compound, symmetry, system, functional, remark, result, expt.
YPdBC, P4/nmm, -, DFT-r2SCAN, -, "bare plasma frequency ωpl 4.01 eV; root-mean-square Fermi velocity 6.73 ×10⁵ m/s; ρλ 21.3 ×10⁻¹⁶ Ω m²; ħω_p,min 3.96 eV; plasma frequency along the direction where it is highest 4.10 eV; ρλ along the most favorable axis 19.6 ×10⁻¹⁶ Ω m²", -
Rb₂Li₂ZrSe₄, "C222, no. 21", -, DFT-PBEsol, -, atomic volume 29.2 Å³/atom, -
RbGaBr₆, "P1, no. 1", -, DD-r2SCANH, -, computed minimum direct band gap 5.075 eV, -
Mg₂SnO₄, "P3̄m1, no. 164", -, DFT-r2SCAN, -, "crystal density 4.568 g/cm³; mean nearest-neighbour (NN) spacing 1.976 angstrom; lattice parameter a 6.081 angstrom; c 5.253 angstrom; ⟨dNN⟩ (Sn site, 4-fold coordination) 1.958 angstrom", "Mg2SnO4 (spinel, Fd-3m): density 4.864 g/cm³ (X-ray density)"
K₃Bi₃UTe₈, "R3̄m, no. 166", -, r2SCAN+rVV10, -, absolute local spin moment on U including SOC 1.97 Bohr magnetons, -
Ba₃Ta₂S₈, "P2/m, no. 10", conduction electrons, HSE06+SOC, -, peak relaxation-time-normalized power factor at room temperature 2.8 ×10¹⁰ W/(m K² s); peak relaxation-time-normalized power factor at 600 K 6.7 ×10¹⁰ W/(m K² s); peak relaxation-time-normalized power factor at 900 K 9.3 ×10¹⁰ W/(m K² s), -
W₃Ba electrode on a-HfO₂, -, -, r2SCAN with HSE06 band edges, a learned potential made the glass; doubtful, hole injection barrier 4.654 eV, -
KCe₃S₆, "P2₁/m, no. 11", -, r2SCAN+rVV10, -, mean Bader effective charge QB of K 0.83 e; mean Bader effective charge QB of Ce 1.96 e; mean Bader effective charge QB of S -1.12 e, -
distorted perovskite SrHfS₃, -, -, r2SCAN+rVV10, -, crystal density 5.23 g/cm³; energy above the lowest-energy combination of other phases 12 meV per atom; atomisation energy per atom 5.68 eV per atom, -
La₂Ni₂Zn, "Cmmm, no. 65", -, DFT-r2SCAN, -, L* value 82; CIELAB red-green coordinate a* 2; b* 3; chroma C* 4, -
BaCaW2O8, C2/m, -, "an estimate of Ce³⁺'s light (r2SCAN+U ΔSCF and a learned potential's force constants, scaled to measurement)", -, estimated photon energy of 5d → 4f emission from trivalent cerium 3.20 eV, -
double perovskite Sr₂YSbO₆(101̄) surface, -, -, DFT-r2SCAN, -, surface energy per unit area 1.36 J/m^2, -
Zn(NO₃)₂, "Pa3̄, no. 205", -, DFT-HSE06, -, computed minimum direct band gap 5.72 eV; crystal density 2.92 g/cm³; energy above the lowest-energy combination of other phases -116 meV per atom, -
Ti₅NbMn₄, "P4/mmm, no. 123", -, DFT-r2SCAN, -, DOS at EF 0.86 per eV per atom, -
film of cubic PtSn₂ (111) on cubic K₂SnCl₆ (111), -, -, r2SCAN+rVV10, -, minimum distance across the interface d_min 3.30 angstrom; interfacial dipole energy -0.04 eV, -
KFeIrO₆, "C2, no. 5", -, r2SCAN+U, -, principal EFG component Vzz at the K site -1.36 ×10²¹ V/m²; K-site field-gradient asymmetry parameter 0.34; absolute value of the nuclear quadrupole coupling constant of potassium 1.98 MHz; highest NQR transition frequency for K 1.01 MHz; principal EFG component Vzz at the Fe site 5.50 ×10²¹ V/m²; Fe-site field-gradient asymmetry parameter 0.40, -
K₄MnMo₄O₁₅, "P3̄, no. 147", -, r2SCAN+U, -, mean Bader atomic volume of potassium 19.5 Å^3; mean Bader atomic volume of manganese 10.1 Å^3; mean Bader atomic volume of molybdenum 10.4 Å^3; mean Bader atomic volume of oxygen 16.7 Å^3, -
C40 HfSn₂, -, -, r2SCAN+rVV10, -, compression modulus 105 GPa, -
In₂Al₃As₃Bi₂, "Imm2, no. 44", -, PET-MAD-S 1.6 (machine-learned potential), -, compression modulus 54 GPa, -
non-crystalline 55Ta₂O₅–26.4TiO₂–18.6GeO₂ (mol%), -, -, r2SCAN+rVV10, a learned potential made the glass, volumetric mass density 6.47 g/cm³, -
Zr₃ZnN(010) surface, "Cmcm, no. 63", -, DFT-r2SCAN, -, workfunction 3.91 eV, -
InS, "R3̄m, no. 166", -, rev-vdW-DF2, -, "frequency of the lowest Γ-point optical mode (negative values denote imaginary frequencies) 45.03 cm^-1; lattice thermal conductivity at room temperature, averaged over x, y and z 9.066 W/(m·K); phonon thermal conductivity κph in the plane normal to c at room temperature 12.62 W/(m·K); lattice thermal conductivity in the c direction at room temperature 1.948 W/(m·K); Tr(κL)/3 at room temperature with zero isotopic mass variance 9.130 W/(m·K)", -
Mg3Y3ZnSi2, P-62m, -, DFT-PBEsol, -, density of states N(E) averaged over approximately EF ± 0.2 eV 0.499 states/eV per atom; GH 54.35 GPa; Hill-averaged Young's modulus 130.3 GPa; single-crystal elastic constant C11 132.0 GPa; single-crystal elastic constant C12 29.32 GPa; single-crystal elastic constant C13 51.42 GPa, -
LaCo₆Sn₄, "P6̄m2, no. 187", -, DFT-r2SCAN, -, computed energy band gap 0.00 eV, -